Compound	Space group	Case	Functional	Remark	Result
Li₂Bi₂O₂SSe	P4mm, no. 99	-	r2SCAN+D3(BJ)	-	V/N 16.7 Å^3/atom
Y₂CoZnC	P4/mmm, no. 123	-	HSE06 hybrid DFT	-	lowest zone-center optical phonon frequency (negative if imaginary) 64.37 cm-1
Sc₂AsS	P4/mmm, no. 123	-	r2SCAN meta-GGA	-	formation energy per atom -1.88 eV atom⁻¹
GeP₃	R-3m, no. 166	-	r2SCAN meta-GGA	-	C11 166 GPa; C12 42.9 GPa; C13 28.4 GPa; C33 45.5 GPa; C44 30.3 GPa; C14 9.8 GPa
GaAlP₂	P-4m2, no. 115	-	r2SCAN + spin-orbit coupling	-	intrinsic electrical conductivity in the a direction divided by the relaxation time at 900 K 0.00012 ×10¹⁸ per Ω m s; intrinsic c-axis conductivity per unit relaxation time (σ_c/τ) at T = 900 K 0.00013 ×10¹⁸ per Ω m s
orthorhombic Cu₃Ge (100)/trirutile MgSb₂O₆ (101)	-	-	r2SCAN+rVV10	this method failed a lab check: work of separation	ideal work of separation 1.05 J m-2
ZnSe₂O₅(010) slab	C2/c, no. 15	2 O termination above ZnO, from the bulk band edges	r2SCAN meta-GGA	-	E_vac − E_VBM 7.31 eV
ZrCoBN	P4/nmm, no. 129	-	r2SCAN meta-GGA	-	d_NN(B–N) 1.52 Å; d_NN(Co–B) 2.02 Å; d_NN(Zr–N) 2.24 Å